Calculations on RbPuTe4 (#125) with r2SCAN+rVV10 yield a calculated E_gap of 0.55 eV.

Calculations on LaMg3As3 (P63/mmc) with GW (G0W0@r2SCAN) yield a calculated E_gap of 1.46 eV.